DFT results

Formula & Symmetry & Functional & Remark & Result \\
\hline
Sr2TiSnO6 & P4/m, no. 83 & rigid-ion Morse (force field) & doubtful & unit-cell volume 127.5 Å³; number of atoms in the cell 10 \\
Sc6Ti2O13 & Amm2, no. 38 & LDA & - & unit-cell volume (42 atoms) 514.1 Å³ \\